Calculated properties

DFT (r2SCAN) gives K₂MgH₄ (I4/mmm, #139) a total spin moment of 0.00 μB per formula unit.